Computed values

| compound | symmetry | system | functional | result |
|---|---|---|---|---|
| Ba3Ga3NbSi2O14 | P321, no. 150 | - | r2SCAN meta-GGA | CV,m at 50 K 87 J/(mol K); CV,m at 100 K 198 J/(mol K); CV,m at 200 K 340 J/(mol K); CV,m at 298 K 423 J/(mol K); CV,m at 600 K 522 J/(mol K); CV,m at 1000 K 552 J/(mol K) |
| CeAu2Cl6 | C2/c | - | r2SCAN+rVV10 | ΔE_hull 92 meV/atom; cohesive energy 3.55 eV atom⁻¹; N(EF) 0.47 per eV per atom; band-structure Sommerfeld coefficient γ_band 10.08 mJ/(mol K²); calculated density 5.12 g/cm^3; formation energy per atom including spin-orbit coupling -1.335 eV atom⁻¹ |
| Sc5Sn | Cmmm, no. 65 | - | r2SCAN meta-GGA | ΔE_hull 39 meV/atom; cohesive energy 4.20 eV atom⁻¹; N(EF) 0.79 per eV per atom; band-structure Sommerfeld coefficient γ_band 11.16 mJ/(mol K²); calculated density 4.01 g/cm^3; formation energy per atom including spin-orbit coupling -0.300 eV atom⁻¹ |
| W6CoMn2Ni3 | P4mm, no. 99 | - | PBEsol+DMFT | Sommerfeld constant 69.02 mJ/(mol K²) |
| Ba3CoSb2O9 | P63/mmc | - | r2SCAN+U | CV,m at 50 K 74 J/(mol K); CV,m at 100 K 160 J/(mol K); CV,m at 200 K 258 J/(mol K); CV,m at 298 K 304 J/(mol K); CV,m at 600 K 352 J/(mol K); CV,m at 1000 K 366 J/(mol K) |
| TaVMo14 | Cmmm, no. 65 | - | r2SCAN meta-GGA | ΔE_hull 7 meV/atom; cohesive energy 5.77 eV atom⁻¹; N(EF) 0.48 per eV per atom; band-structure Sommerfeld coefficient γ_band 18.2 mJ/(mol K²); calculated density 10.47 g/cm^3; formation energy per atom including spin-orbit coupling -0.060 eV atom⁻¹ |
| Mg3WO6 | Pc, no. 7 | - | r2SCAN+U, harmonic | ω_upper/ω_lower of the lowest-lying phonon gap (r2SCAN+U, 1 if none) 1.01; phonon zero-point energy EZP from r2SCAN with a Hubbard U correction 72.2 meV/atom; lattice vibrational entropy at 298 K from r²SCAN+U harmonic phonons 167 J/(mol K); volumetric specific heat at 298 K from r2SCAN+U harmonic phonons 3.00 MJ/(m³·K) |
| RhBiSb | P21/c | - | r2SCAN meta-GGA | ΔE_hull 0.0 meV/atom; cohesive energy 3.80 eV atom⁻¹; N(EF) 0.09 per eV per atom; band-structure Sommerfeld coefficient γ_band 0.66 mJ/(mol K²); calculated density 10.21 g/cm^3; formation energy per atom including spin-orbit coupling -0.340 eV atom⁻¹ |
| IrNi3Se8 | P-3m1, no. 164 | sheet, 2-layer stack | PBEsol+DMFT | Sommerfeld constant 18.83 mJ/(mol K²) |
| TiSiO4 | I4_1/amd, no. 141 | - | r2SCAN meta-GGA | mean linear expansion coefficient α at 300 K 4.203 ppm/K; mode-averaged Grüneisen parameter at T = 300 K 1.105; constant-pressure heat capacity at 300 K 98.58 J/(mol K); entropy (298.15 K) 79.92 J/(mol K) |
| Ba5P5I3 | C2/m, no. 12 | - | r2SCAN+rVV10 | CV,m at 50 K 160 J/(mol K); CV,m at 100 K 242 J/(mol K); CV,m at 200 K 291 J/(mol K); CV,m at 298 K 307 J/(mol K); CV,m at 600 K 320 J/(mol K); CV,m at 1000 K 322 J/(mol K) |
| Mg2CdOsO6 | R3 | - | r2SCAN meta-GGA | ΔE_hull 36 meV/atom; cohesive energy 4.83 eV atom⁻¹; N(EF) 0.29 per eV per atom; band-structure Sommerfeld coefficient γ_band 6.9 mJ/(mol K²); calculated density 6.60 g/cm^3; formation energy per atom including spin-orbit coupling -1.866 eV atom⁻¹ |
| TiAl3 | P4/mmm, no. 123 | - | PBEsol+DMFT | Sommerfeld constant 8.500 mJ/(mol K²) |
| Sr2AgCuO4 | P4/mmm, no. 123 | - | r2SCAN meta-GGA | vibrational entropy at 50 K 16.0 J/(mol K); vibrational entropy at 100 K 60.0 J/(mol K); vibrational entropy at 200 K 145.6 J/(mol K); vibrational entropy at 298 K 211.2 J/(mol K); vibrational entropy at 600 K 340.8 J/(mol K); vibrational entropy at 1000 K 440.0 J/(mol K) |
| MnCoZn2 | Immm, no. 71 | - | r2SCAN, quasi-harmonic to first order, at constant pressure, with the electrons' part, if any | r2SCAN isobaric heat capacity at 300 K 96.4 J/(mol K) |
| ScSbS3 | P2_1/m, no. 11 | - | r2SCAN+rVV10 | vibrational entropy at 50 K 14.0 J/(mol K); vibrational entropy at 100 K 46.5 J/(mol K); vibrational entropy at 200 K 107.0 J/(mol K); vibrational entropy at 298 K 151.0 J/(mol K); vibrational entropy at 600 K 234.5 J/(mol K); vibrational entropy at 1000 K 297.0 J/(mol K) |